At the r²SCAN+D3(BJ)-ATM level, Ag2BeGeS4 (I-4) (+1.12% shear, axes [110] and [001]) shows a direction-averaged optical dielectric constant of 6.452 and a directionally averaged long-wavelength refractive index of 2.540. At the r²SCAN+D3(BJ) level, HfO6ScTa (P42nm) (+1.5% uniaxial strain parallel to [100]) shows a direction-averaged optical dielectric constant of 4.673 and a directionally averaged long-wavelength refractive index of 2.162. At the PBEsol level, Ga4Se3S5 (P1) (+2.4% biaxial strain in the (001) plane) (remark: doubtful) shows a direction-averaged optical dielectric constant of 8.453 and a directionally averaged long-wavelength refractive index of 2.907. According to PBEsol, CsRb2InCl4 (P2/m) has a direction-averaged optical dielectric constant of 2.919 and a directionally averaged long-wavelength refractive index of 1.708.